r2SCAN gives Ti4TaRh3 in P4/mmm an interband ε2 (0.5 eV) of 76, an interband ε2 (0.75 eV) of 59, an interband ε2 (1 eV) of 43, an interband ε2 (1.25 eV) of 35, an interband ε2 (1.5 eV) of 23 and an interband ε2 (2 eV) of 17.
r2SCAN predicts that YRhAgAu in Pmmm has an interband ε2 (0.5 eV) of 8.7, an interband ε2 (0.75 eV) of 17, an interband ε2 (1 eV) of 29, an interband ε2 (1.25 eV) of 40, an interband ε2 (1.5 eV) of 43 and an interband ε2 (2 eV) of 25.
r2SCAN predicts that LaRhGeO in P4/nmm has an interband ε2 (3 eV) of 8.2 and an interband ε2 (5 eV) of 5.1.
r2SCAN gives HfPdAl2 in Cmcm an interband ε2 (3 eV) of 12 and an interband ε2 (5 eV) of 10.